Simulation summary

compound	space group	case	functional	perpendicular strain ε_⊥ along the (001) normal [%]
MgSeO4	I-4	+1.5% biaxial strain in the (001) plane	r²SCAN	-1.760
CdH5Rb3	I4/mcm	(001) plane strained biaxially by +0.8%	r²SCAN	-0.551
NaAgAl2S4	I-4	+2% biaxial strain in the (001) plane	HSE	-3.360
In2Pt5Sc	I4/mmm	(001) plane strained biaxially by -0.75%	r²SCAN	0.929